{"formula": "α-sodium hexafluoroarsenate(V)", "xc": "LDA", "volume of the conventional unit cell (hexagonal axes) [Å³]": 266.6, "number of formula units Z": 3}
{"formula": "BeZn3Te4 (beryllium zinc telluride)", "sg": "P-43m, cubic", "xc": "HSE", "volume of the conventional unit cell [Å³]": 217.6, "number of atoms in the cell": 8}
{"formula": "Al4SbAs2P", "sg": "P-42m, tetragonal", "xc": "GFN1-xTB (tight binding)", "volume of the conventional unit cell [Å³]": 179.0, "number of atoms in the cell": 8}
{"formula": "Ca4InAuN2 (calcium indium gold nitride)", "sg": "Amm2, orthorhombic", "xc": "PET-OMAD-S (machine-learned potential)", "volume of the conventional unit cell (Z = 2) [Å³]": 324.6, "volume per atom [Å³]": 20.29}
{"formula": "LaAuZn2 intermetallic", "sg": "R3m, rhombohedral", "xc": "GGA-PBEsol", "volume of the conventional unit cell (hexagonal axes) [Å³]": 252.2, "number of atoms in the cell": 12}
{"formula": "AgAlTi2O6 (silver aluminum titanium oxide)", "sg": "P4/mmm, tetragonal", "xc": "GGA-PBE", "volume of the conventional unit cell [Å³]": 112.8, "number of atoms in the cell": 10}
{"formula": "NbMo intermetallic", "sg": "Cmmm, orthorhombic", "xc": "MACE-MPA-0 (machine-learned potential)", "volume of the conventional unit cell (Z = 2) [Å³]": 67.14}
{"formula": "RhPd intermetallic", "sg": "P-3m1, trigonal", "xc": "PET-OMat-S (machine-learned potential)", "volume of the conventional unit cell (Z = 2) [Å³]": 58.91}
{"formula": "TaTi3C4", "sg": "Pm-3m", "xc": "GGA-PBE", "volume of the conventional unit cell [Å³]": 83.80, "number of atoms in the cell": 8}
{"formula": "SrCdAg5", "sg": "I-4m2", "xc": "GGA-PBEsol", "volume of the conventional unit cell (14 atoms) [Å³]": 281.4}
{"formula": "OsPb intermetallic", "sg": "P2_13, cubic", "xc": "LDA", "volume of the conventional unit cell [Å³]": 147.8, "number of formula units Z": 4}
{"formula": "Mn2LiIO6", "sg": "R3, rhombohedral", "xc": "GGA-PBEsol", "volume of the conventional unit cell (hexagonal axes) [Å³]": 330.1, "number of atoms in the cell": 30}
{"formula": "SnPtS4", "sg": "Imma", "xc": "SG4", "volume of the conventional unit cell [Å³]": 522.9, "number of formula units Z": 4}
{"formula": "Pb4AtI7", "sg": "Cm", "xc": "rVV10", "volume of the conventional unit cell (Z = 2) [Å³]": 1034}
{"formula": "W2GaP (tungsten gallium phosphide)", "sg": "P4mm, tetragonal", "xc": "SOGGA11", "volume of the conventional unit cell (Z = 1) [Å³]": 61.34}
{"formula": "indium(III) phosphide", "xc": "GGA-PBE", "volume of the conventional unit cell [Å³]": 211.6, "number of atoms in the cell": 8}
{"formula": "CaBi4O9 (calcium bismuth oxide)", "sg": "P2/c, monoclinic", "xc": "r2SCAN+rVV10", "volume of the conventional unit cell (Z = 2) [Å³]": 404.3, "volume per atom [Å³]": 14.44}
{"formula": "Ga2AlBAs4", "sg": "Pm", "xc": "PET-MAD-S 1.6 (machine-learned potential)", "volume of the conventional unit cell (8 atoms) [Å³]": 162.2}
{"formula": "Ga4In2As5Sb", "sg": "P3m1, trigonal", "xc": "PBE+D3", "volume of the conventional unit cell (12 atoms) [Å³]": 313.5}
{"formula": "MgAu2Zn", "sg": "P4/mmm", "xc": "GGA-PBEsol", "volume of the conventional unit cell (4 atoms) [Å³]": 64.77}
{"formula": "delafossite silver gallate", "sg": "R-3m, rhombohedral", "xc": "MACE-MPA-0 (machine-learned potential)", "volume of the conventional unit cell (hexagonal axes) [Å³]": 150.7, "number of atoms in the cell": 12}
{"formula": "InGa2Al3N6 (indium gallium aluminum nitride)", "sg": "P3m1, trigonal", "xc": "GGA-PBEsol", "volume of the conventional unit cell [Å³]": 138.6, "number of atoms in the cell": 12}
{"formula": "BaSrAg2Te2F2", "sg": "P4mm", "xc": "r²SCAN", "volume of the conventional unit cell [Å³]": 191.4, "number of atoms in the cell": 8}
{"formula": "barium metatantalate", "sg": "Pbam, orthorhombic", "xc": "r²SCAN", "volume of the conventional unit cell (Z = 2) [Å³]": 249.4, "volume per atom [Å³]": 13.86}
{"formula": "La3Au2Zn intermetallic", "sg": "Cmmm, orthorhombic", "xc": "r²SCAN", "volume of the conventional unit cell [Å³]": 321.4, "number of formula units Z": 2}
{"formula": "delafossite copper indium oxide", "xc": "SOGGA", "volume of the conventional unit cell (hexagonal axes) [Å³]": 163.1, "number of formula units Z": 3}
{"formula": "orthorhombic perovskite strontium hafnium oxide", "sg": "Pnma, orthorhombic", "xc": "r²SCAN", "volume of the conventional unit cell [Å³]": 271.4, "number of formula units Z": 4}
{"formula": "Y3Co2Ni intermetallic", "sg": "P4/mmm, tetragonal", "xc": "PET-OMat-S (machine-learned potential)", "volume of the conventional unit cell [Å³]": 113.6, "number of formula units Z": 1, "volume per atom [Å³]": 18.94}
{"formula": "FePtB2", "sg": "Pmc21", "xc": "WC", "volume of the conventional unit cell [Å³]": 73.59, "number of atoms in the cell": 8}
{"formula": "lithium indate", "sg": "R-3m, rhombohedral", "xc": "r²SCAN", "volume of the conventional unit cell (hexagonal axes) [Å³]": 130.7, "number of formula units Z": 3}
{"formula": "MgPt8", "sg": "I4/mmm", "xc": "GGA-PBEsol", "volume of the conventional unit cell [Å³]": 268.5, "number of formula units Z": 2, "volume per atom [Å³]": 14.92}
{"formula": "tungsten monocarbide", "sg": "P6_3/mmc, hexagonal", "xc": "LDA", "volume of the conventional unit cell [Å³]": 40.92, "number of formula units Z": 2}